We ran DFT (r2SCAN) on La2Pt4Ge3As (P-4m2) and found that its unscreened intraband plasma energy is 4.24 eV, its lowest of the three principal unscreened plasma energies is 2.37 eV, its lowest plasmon energy ħω_pl is 15.43 eV, its quasi-static Q<sub>LSPR</sub> (−ε<sub>1</sub>/ε<sub>2</sub>) at 633 nm is 0.01, its solar absorptance α<sub>s</sub> (opaque) is 44 % and its VLT (10 nm film) is 32 %.
We ran DFT (PBEsol) on GaAlInB2N5 (Cm) (-2.4% biaxial strain in the (001) plane) and found that its minimum optical phonon frequency ω<sub>min</sub> at the Γ point (imaginary modes negative) is 107.9 cm^-1, its mean high-frequency relative permittivity is 5.937 and its mean long-wavelength refractive index is 2.437.
When Ga<sub>2</sub>GeSe (I-42d) is calculated with M06-SX (remark: doubtful), the reciprocal of the direction-averaged inverse hole effective mass is 0.161 m0.
We ran DFT-LDA on MgCdSe<sub>2</sub> (I-42d) and found that its volume per atom is 26.1 Å^3/atom.
We ran DFT (r2SCAN) on La<sub>2</sub>Zr<sub>3</sub>Zn<sub>2</sub> (R3m) and found that its imaginary part of the interband dielectric function at 3 eV is 15 and its imaginary part of the interband dielectric function at 5 eV is 6.4.
When Nb replacing Ti in Hf<sub>3</sub>Ti<sub>2</sub>Sb<sub>3</sub> (P6<sub>3</sub>/mcm) (with 25% niobium) is calculated with hybrid DFT (HSE06), the mean density of states in a window of roughly ±0.4 eV centred on E<sub>F</sub> is 0.626 states/eV per atom.
When Ba9Ge3N2 (P-3m1) is calculated with DFT (r2SCAN), the L* (CIELAB colour) is 74, the a* value is -7, the b* coordinate in CIELAB colour space is 9 and the C* (CIELAB color) is 12.
We ran r2SCAN+rVV10 on Rb2ScNpSe4 (P2/m) and found that its volume per atom is 29.6 Å^3/atom.
We ran spin-polarised G0W0@r2SCAN (with r2SCAN+U's spin-orbit coupling added) on Y2CuMnO5 (Pmn21) (start: r²SCAN) and found that its fundamental gap from one-shot GW on top of r2SCAN with SOC included is 1.88 eV, its conduction band edge spin splitting (r2SCAN+G0W0 with SOC) is 0.00 eV and its onset of unoccupied d states measured from the conduction band bottom (G0W0+SOC, r2SCAN starting point) is 0.00 eV.
When Ba<sub>2</sub>AgPtO<sub>6</sub> (I4/m) (at T = 300 K) is calculated with DFT (r2SCAN), the phononic part of the thermal conductivity is 1.7 W/(m·K), the phonon thermal conductivity of the isotopically pure crystal is 1.7 W/(m·K), the lattice thermal conductivity at a crystallite size of 100 nm is 1.5 W/(m·K), the lattice thermal diffusivity α<sub>L</sub> is 0.70 mm²/s, the ρc_v is 2.47 MJ/(m³ K) and the heat-capacity-weighted anharmonic linewidth-to-frequency ratio in percent is 7.4.
When RbGaPo<sub>2</sub> (I4/mcm) is calculated with r2SCAN + SOC, the spin-splitting energy ΔE (VB) is 0.00 meV, the valence-band linear Rashba/Dresselhaus spin-splitting coefficient is 0.00 eV Å, the spin splitting of the conduction band is 0.00 meV and the k-linear conduction-band spin-splitting coefficient is 0.00 eV Å.
When Ba<sub>3</sub>MgSi<sub>2</sub>O<sub>8</sub> (P-3) is calculated with DFT (r2SCAN), the r.m.s. amplitude of thermal vibration of O along the c-axis at T = 298 K is 0.108 Å and the square root of the mean-square displacement (MSD) of O along an axis normal to c at 298 K is 0.114 Å.
We ran r2SCAN+rVV10 on In<sub>2</sub>Te<sub>2</sub>S (C2/m) and found that its average In Bader charge is 1.01 e, its average Te Bader charge is -0.56 e and its average S Bader charge is -0.89 e.
We ran DFT (r2SCAN) on Sn<sub>6</sub>SiO<sub>8</sub> (110) (F-43m) (terminated by 2 Sn over O) and found that its surface formation energy is 0.38 J/m2.
We ran r2SCAN+rVV10 on the (10-10) surface of wurtzite InP (P63mc) (ending in InP over InP) and found that its surface formation energy is 0.75 J/m2. When InP (F-43m) is measured, the surface energy is 0.86 J/m² (single crystal, (110) face, indentation bend fracture).
We ran DFT (r2SCAN) on β-TiFeH (Pmma) and found that its absorption cross section per unit volume of a small sphere in water from 400 to 700 nm is 11 μm²/μm³ and its absorption cross section per unit volume of a small sphere in water from 700 to 1350 nm is 6.3 μm²/μm³.
We ran a dielectric-dependent hybrid + SOC on the SrHfO<sub>3</sub>/KTaO<sub>3</sub> interface, strained to KTaO<sub>3</sub> (001) (remark: this method failed a lab check: barrier for electrons) and found that its conduction band lineup (second layer measured from the first layer) is -2.366 eV.
When a substitutionally disordered alloy of Zn<sub>0.625</sub>Cd<sub>0.375</sub>Te (P6<sub>3</sub>mc) is calculated with hybrid DFT (HSE06), the bandgap calculated with spin–orbit coupling (SOC) is 1.72 eV and the calculated bowing parameter b of the energy gap is 0.35 eV.
We ran GW (G0W0@PBEsol) on Hf<sub>2</sub>S<sub>3</sub>Se (C2/m) and found that its calculated lowest direct bandgap is 1.592 eV.
When a complex of a vacancy on the O sublattice and C replacing Si in α-quartz silica (P3<sub>2</sub>21) is calculated with hybrid DFT (HSE06), the E(-2/-1) - E<sub>VBM</sub> is 7.57 eV and the E<sub>CBM</sub> - E(-2/-1) is 0.21 eV.
We ran DFT (r2SCAN) on NbCuGaAl (Pmmm) and found that its unscreened intraband plasma energy is 4.84 eV, its lowest of the three principal unscreened plasma energies is 4.74 eV, its lowest plasmon energy ħω_pl is 17.21 eV, its solar absorptance α<sub>s</sub> (opaque) is 51 %, its VLT (10 nm film) is 28 % and its bandwidth of hyperbolic dispersion is 0.00 eV.
We ran DFT (r2SCAN) on ZrCrPt<sub>14</sub> (P4/mmm) and found that its N_4d(E<sub>F</sub>) of Zr in states/(eV·Zr atom) is 0.24, its N_3d(E<sub>F</sub>) of Cr in states/(eV·Cr atom) is 1.21 and its N_5d(E<sub>F</sub>) of Pt in states/(eV·Pt atom) is 1.12.
We ran DFT (r2SCAN) on Eu<sub>2</sub>GeB<sub>2</sub>O<sub>8</sub> (110) (Pbcn) (terminated by O (out of GeO<sub>2</sub>) over GeO (out of GeO<sub>2</sub>) and BO) and found that its calculated forbidden gap width at the crystal surface is 0.30 eV.
We ran DFT (r2SCAN) on Ba<sub>2</sub>NiIrIn<sub>4</sub> (Amm2) and found that its 5p orbital population per Ba atom (occupied states) is 5.9, its mean energy of the filled barium 5p states measured from the Fermi level is -13.73 eV, its 3d orbital population per Ni atom (occupied states) is 9.0, its mean energy of the filled nickel 3d states measured from the Fermi level is -1.42 eV, its 5d orbital population per Ir atom (occupied states) is 8.3 and its mean energy of the filled iridium 5d states measured from the Fermi level is -2.05 eV.
When N and Nb on each other's sites in WC-type NbN (P-6m2) (charge: 0) is calculated with DFT (r2SCAN), the antisite pair formation energy (nearby sites) is 17.52 eV.
When HfZrTiNi<sub>2</sub>Pd<sub>2</sub>As<sub>4</sub> (Pm) is calculated with DFT (r2SCAN), the 4p orbital population per As atom (occupied states) is 3.8 and the mean energy of the filled arsenic 4p states measured from the Fermi level is -4.29 eV.
When CuIrO<sub>2</sub> (R-3m) is calculated with DFT (r2SCAN), the E<sub>f</sub> is -0.56 eV per atom.
We ran DFT (r2SCAN) on Ba<sub>3</sub>LuRu<sub>2</sub>O<sub>9</sub> (P6<sub>3</sub>/mmc) and found that its modulus of the ruthenium nuclear quadrupole coupling e²Qq/h is 103 MHz and its position of the highest-frequency peak in the ruthenium NQR spectrum is 31.0 MHz.
When zinc tantalate (Imm2) is calculated with DFT (r2SCAN), the highest linear electro-optical (Pockels) coefficient is 16.0 pm/V, the (n³r)_max is 173 pm/V and the max. EO figure of merit n³r/ε<sub>r</sub> (ε<sub>r</sub> parallel to the field) is 6.23 pm/V.
When NaSbP<sub>2</sub>S<sub>6</sub> (P2<sub>1</sub>) is calculated with DFT (r2SCAN), the C46 is 1.6 GPa.
When Gd<sub>3</sub>InS<sub>6</sub> (Pnnm) is calculated with DFT (r2SCAN), the 5d orbital population per Gd atom (occupied states) is 1.8, the 4f orbital population per Gd atom (occupied states) is 7.1, the gadolinium 4f band centre (filled states only, valence band top at zero) is -4.53 eV, the 5s orbital population per In atom (occupied states) is 0.9, the indium 5s band centre (filled states only, valence band top at zero) is -6.13 eV and the 5p orbital population per In atom (occupied states) is 1.6.
When ZrCoNiCu (Pmmm) is calculated with HSEsol, the Debye temperature derived from elastic moduli is 444.6 K.